First-principles data

| compound | space group | case | theory | remark | result |
|---|---|---|---|---|---|
| orthorhombic ordered Mg2.5Zn0.5N2 | Pmmn, #59 | holes in the valence band | HSE06 + spin-orbit coupling | - | thermopower S with 1e+18 carriers/cm³ at 300 K 659 μV K⁻¹; thermopower S with 1e+19 carriers/cm³ at 300 K 462 μV K⁻¹; thermopower S with 1e+20 carriers/cm³ at 300 K 270 μV K⁻¹; thermopower S with 1e+21 carriers/cm³ at 300 K 98 μV K⁻¹ |
| rutile germanium dioxide | P42/mnm, #136 | conduction electrons | r²SCAN + spin-orbit coupling | - | thermopower S with 1e+18 carriers/cm³ at 300 K -324 μV K⁻¹; thermopower S with 1e+19 carriers/cm³ at 300 K -144 μV K⁻¹; thermopower S with 1e+20 carriers/cm³ at 300 K -39 μV K⁻¹ |
| NaLa2TaO6 | P21/c | holes | r²SCAN + spin-orbit coupling | - | thermopower S with 1e+18 carriers/cm³ at 300 K 758 μV K⁻¹; thermopower S with 1e+19 carriers/cm³ at 300 K 559 μV K⁻¹; thermopower S with 1e+20 carriers/cm³ at 300 K 361 μV K⁻¹; thermopower S with 1e+21 carriers/cm³ at 300 K 168 μV K⁻¹ |
| triclinic ordered Hf0.75Zr0.25O2 | P1, #1 | holes in the valence band | HSE06 + spin-orbit coupling | - | thermopower S with 1e+18 carriers/cm³ at 300 K 625 μV K⁻¹; thermopower S with 1e+19 carriers/cm³ at 300 K 428 μV K⁻¹; thermopower S with 1e+20 carriers/cm³ at 300 K 242 μV K⁻¹; thermopower S with 1e+21 carriers/cm³ at 300 K 113 μV K⁻¹ |
| hexagonal AlVO4 (aluminum vanadate) | P63mc, #186 | holes in the valence band | r²SCAN + spin-orbit coupling | - | thermopower S with 1e+18 carriers/cm³ at 300 K 771 μV K⁻¹; thermopower S with 1e+19 carriers/cm³ at 300 K 573 μV K⁻¹; thermopower S with 1e+20 carriers/cm³ at 300 K 374 μV K⁻¹; thermopower S with 1e+21 carriers/cm³ at 300 K 177 μV K⁻¹ |
| CuGeON | Pmc21 | electrons | r²SCAN + spin-orbit coupling | - | thermopower S with 1e+18 carriers/cm³ at 300 K -412 μV K⁻¹; thermopower S with 1e+19 carriers/cm³ at 300 K -220 μV K⁻¹; thermopower S with 1e+20 carriers/cm³ at 300 K -72 μV K⁻¹ |
| BaCa2Bi2 | P-3m1 | holes | r²SCAN + spin-orbit coupling | The undoped crystal's own electrons and holes change the coefficient by 10 μV/K or more up to 10¹⁸ per cm³ at 900 K, and the second set's often at heavier doping and lower temperature too. Those values hang on the gap, and on giving electrons and holes the same relaxation time. r2SCAN usually makes a gap too narrow. HSE06 gives these bands a gap of 1.18 eV | thermopower S with 1e+18 carriers/cm³ at 300 K 476 μV K⁻¹; thermopower S with 1e+19 carriers/cm³ at 300 K 287 μV K⁻¹; thermopower S with 1e+20 carriers/cm³ at 300 K 143 μV K⁻¹; thermopower S with 1e+21 carriers/cm³ at 300 K 77 μV K⁻¹ |
| Li3NdSb2 | P-3m1 | holes | r²SCAN + spin-orbit coupling | The undoped crystal's own electrons and holes change the coefficient by 10 μV/K or more up to 10¹⁹ per cm³ at 300 K, up to 10²⁰ at 600 K and up to 10²⁰ at 900 K, and the second set's often at heavier doping and lower temperature too. Those values, of which some even have their sign reversed, hang on the overlap, and on giving electrons and holes the same relaxation time. r2SCAN can close a real gap. In the DFT code and without spin-orbit coupling, HSE06 gives these bands a gap of 0.07 eV | thermopower S with 1e+18 carriers/cm³ at 300 K -37 μV K⁻¹; thermopower S with 1e+19 carriers/cm³ at 300 K -29 μV K⁻¹; thermopower S with 1e+20 carriers/cm³ at 300 K 48 μV K⁻¹; thermopower S with 1e+21 carriers/cm³ at 300 K 21 μV K⁻¹ |
| spinel silicon nitride | - | holes in the valence band | HSE06 + spin-orbit coupling | - | thermopower S with 1e+18 carriers/cm³ at 300 K 723 μV K⁻¹; thermopower S with 1e+19 carriers/cm³ at 300 K 525 μV K⁻¹; thermopower S with 1e+20 carriers/cm³ at 300 K 327 μV K⁻¹; thermopower S with 1e+21 carriers/cm³ at 300 K 138 μV K⁻¹ |
| MgSiF6 | R-3 | electrons | r²SCAN + spin-orbit coupling | - | thermopower S with 1e+18 carriers/cm³ at 300 K -420 μV K⁻¹; thermopower S with 1e+19 carriers/cm³ at 300 K -228 μV K⁻¹; thermopower S with 1e+20 carriers/cm³ at 300 K -76 μV K⁻¹ |
| monoclinic K2Cd(N3)4 | C2/m, #12 | holes in the valence band | r²SCAN + spin-orbit coupling | - | thermopower S with 1e+18 carriers/cm³ at 300 K 707 μV K⁻¹; thermopower S with 1e+19 carriers/cm³ at 300 K 508 μV K⁻¹; thermopower S with 1e+20 carriers/cm³ at 300 K 313 μV K⁻¹; thermopower S with 1e+21 carriers/cm³ at 300 K 132 μV K⁻¹ |
| GeP3 | R-3m | electrons | r²SCAN + spin-orbit coupling | The undoped crystal's own electrons and holes change the coefficient by 10 μV/K or more up to 10²¹ per cm³ at 300 K, up to 10²¹ at 600 K and up to 10²¹ at 900 K, and the second set's often at heavier doping and lower temperature too. Those values, of which some even have their sign reversed, hang on the overlap, and on giving electrons and holes the same relaxation time. r2SCAN can close a real gap. HSE06 gives these bands no gap | thermopower S with 1e+18 carriers/cm³ at 300 K 3 μV K⁻¹; thermopower S with 1e+19 carriers/cm³ at 300 K 3 μV K⁻¹; thermopower S with 1e+20 carriers/cm³ at 300 K 3 μV K⁻¹; thermopower S with 1e+21 carriers/cm³ at 300 K 4 μV K⁻¹ |
| CsSmS2 | R-3m | electrons | r²SCAN + spin-orbit coupling | - | thermopower S with 1e+18 carriers/cm³ at 300 K -518 μV K⁻¹; thermopower S with 1e+19 carriers/cm³ at 300 K -322 μV K⁻¹; thermopower S with 1e+20 carriers/cm³ at 300 K -142 μV K⁻¹; thermopower S with 1e+21 carriers/cm³ at 300 K -37 μV K⁻¹ |
| rhombohedral CaLaNS | R3m, #160 | holes in the valence band | HSE06 + spin-orbit coupling | - | thermopower S with 1e+18 carriers/cm³ at 300 K 738 μV K⁻¹; thermopower S with 1e+19 carriers/cm³ at 300 K 540 μV K⁻¹; thermopower S with 1e+20 carriers/cm³ at 300 K 344 μV K⁻¹; thermopower S with 1e+21 carriers/cm³ at 300 K 162 μV K⁻¹ |
| tetragonal NaAlH4 (sodium alanate) | I41/a, #88 | conduction electrons | r²SCAN + spin-orbit coupling | - | thermopower S with 1e+18 carriers/cm³ at 300 K -487 μV K⁻¹; thermopower S with 1e+19 carriers/cm³ at 300 K -293 μV K⁻¹; thermopower S with 1e+20 carriers/cm³ at 300 K -133 μV K⁻¹; thermopower S with 1e+21 carriers/cm³ at 300 K -76 μV K⁻¹ |
| α-strontium cyanamide | - | holes in the valence band | HSE06 + spin-orbit coupling | - | thermopower S with 1e+18 carriers/cm³ at 300 K 612 μV K⁻¹; thermopower S with 1e+19 carriers/cm³ at 300 K 414 μV K⁻¹; thermopower S with 1e+20 carriers/cm³ at 300 K 219 μV K⁻¹; thermopower S with 1e+21 carriers/cm³ at 300 K 93 μV K⁻¹ |